Calculated properties

## hexagonal ScHSe (space group P6̄m2, #187)
r2SCAN shifted to the HSE06 gap results
theoretical absorption onset relative to the band gap: 0.01 eV
photon energy hν at the 10 per micron onset of direct absorption: 2.61 eV
direct absorption coefficient at 589 nm: 7.3 per μm
photovoltaic efficiency limit of a 0.5 μm film from direct optical transitions: 31.6 %

## monoclinic As₂TeSe₂ (space group C2/m, #12)
r2SCAN+rVV10 shifted to the HSE06 gap results
theoretical absorption onset relative to the band gap: 0.16 eV
photon energy hν at the 10 per micron onset of direct absorption: 1.63 eV
direct absorption coefficient at 589 nm: 45 per μm
photovoltaic efficiency limit of a 0.5 μm film from direct optical transitions: 26.7 %

## orthorhombic Li₂SiAs₂ (space group Ibam, #72)
r2SCAN shifted to the HSE06 gap results
theoretical absorption onset relative to the band gap: 1.07 eV
photon energy hν at the 10 per micron onset of direct absorption: 2.56 eV
direct absorption coefficient at 589 nm: 2.0 per μm
photovoltaic efficiency limit of a 0.5 μm film from direct optical transitions: 9.3 %

## KCeGeSe4 (space group P21)
r2SCAN+rVV10 shifted to the HSE06 gap results
theoretical absorption onset relative to the band gap: 0.10 eV
photon energy hν at the 10 per micron onset of direct absorption: 4.02 eV
direct absorption coefficient at 589 nm: 0.00 per μm
photovoltaic efficiency limit of a 0.5 μm film from direct optical transitions: 6.6 %

## tetragonal CoFeAlS₄ (space group P4₁22, #91)
r2SCAN shifted to the HSE06 gap results
theoretical absorption onset relative to the band gap: 0.08 eV
photon energy hν at the 10 per micron onset of direct absorption: 2.23 eV
direct absorption coefficient at 589 nm: 0.00 per μm
photovoltaic efficiency limit of a 0.5 μm film from direct optical transitions: 18.3 %

## Sr3Al2Bi4 (space group C2/c)
r2SCAN shifted to the HSE06 gap + spin-orbit coupling results
theoretical absorption onset relative to the band gap: 0.02 eV
photon energy hν at the 10 per micron onset of direct absorption: 1.50 eV
direct absorption coefficient at 589 nm: 33 per μm
photovoltaic efficiency limit of a 0.5 μm film from direct optical transitions: 1.7 %

## hexagonal Na₅CuAs₂ (space group P6₃/mmc, #194)
r2SCAN shifted to the HSE06 gap results
theoretical absorption onset relative to the band gap: 0.66 eV
photon energy hν at the 10 per micron onset of direct absorption: 2.19 eV
direct absorption coefficient at 589 nm: 7.9 per μm
photovoltaic efficiency limit of a 0.5 μm film from direct optical transitions: 17.3 %

## BiCrS3 (space group P21/m)
r2SCAN+rVV10 shifted to the HSE06 gap results
theoretical absorption onset relative to the band gap: 0.09 eV
photon energy hν at the 10 per micron onset of direct absorption: 1.83 eV
direct absorption coefficient at 589 nm: 12 per μm
photovoltaic efficiency limit of a 0.5 μm film from direct optical transitions: 29.8 %

## perovskite neodymium manganite
r2SCAN+U shifted to the HSE06 gap results
remark: 4f levels left out
theoretical absorption onset relative to the band gap: 0.98 eV
photon energy hν at the 10 per micron onset of direct absorption: 2.78 eV
direct absorption coefficient at 589 nm: 0.047 per μm
photovoltaic efficiency limit of a 0.5 μm film from direct optical transitions: 7.7 %

## triclinic Rb₃InP₂ (space group P1̄, #2)
r2SCAN+rVV10 shifted to the HSE06 gap results
theoretical absorption onset relative to the band gap: 0.28 eV
photon energy hν at the 10 per micron onset of direct absorption: 2.41 eV
direct absorption coefficient at 589 nm: 7.5 per μm
photovoltaic efficiency limit of a 0.5 μm film from direct optical transitions: 27.2 %

## LiMn2F6 (space group C2)
r2SCAN+U shifted to the HSE06 gap results
theoretical absorption onset relative to the band gap: 0.20 eV
photon energy hν at the 10 per micron onset of direct absorption: 2.69 eV
direct absorption coefficient at 589 nm: 0.00 per μm
photovoltaic efficiency limit of a 0.5 μm film from direct optical transitions: 5.3 %

## As5Te7I (space group Cm)
r2SCAN+rVV10 shifted to the HSE06 gap results
theoretical absorption onset relative to the band gap: 0.25 eV
photon energy hν at the 10 per micron onset of direct absorption: 1.11 eV
direct absorption coefficient at 589 nm: 54 per μm
photovoltaic efficiency limit of a 0.5 μm film from direct optical transitions: 16.0 %

## orthorhombic Rb₂Mg₅As₄ (space group Cmcm, #63)
r2SCAN+rVV10 shifted to the HSE06 gap results
theoretical absorption onset relative to the band gap: 0.06 eV
photon energy hν at the 10 per micron onset of direct absorption: 3.11 eV
direct absorption coefficient at 589 nm: 0.00 per μm
photovoltaic efficiency limit of a 0.5 μm film from direct optical transitions: 18.2 %

## tetragonal Bi₂ScO₄F (space group P4/mmm, #123)
r2SCAN shifted to the HSE06 gap results
theoretical absorption onset relative to the band gap: 0.15 eV
photon energy hν at the 10 per micron onset of direct absorption: 4.68 eV
direct absorption coefficient at 589 nm: 0.00 per μm
photovoltaic efficiency limit of a 0.5 μm film from direct optical transitions: 7.1 %

## tetragonal CuInSiSe₄ (space group I4̄, #82)
r2SCAN+rVV10 shifted to the HSE06 gap results
theoretical absorption onset relative to the band gap: 0.03 eV
photon energy hν at the 10 per micron onset of direct absorption: 2.85 eV
direct absorption coefficient at 589 nm: 0.00 per μm
photovoltaic efficiency limit of a 0.5 μm film from direct optical transitions: 17.4 %

## tetragonal Rb₄ScSbCl₁₂ (space group P4/mmm, #123)
r2SCAN+rVV10 shifted to the HSE06 gap results
theoretical absorption onset relative to the band gap: 0.27 eV
photon energy hν at the 10 per micron onset of direct absorption: 2.86 eV
direct absorption coefficient at 589 nm: 0.00 per μm
photovoltaic efficiency limit of a 0.5 μm film from direct optical transitions: 10.9 %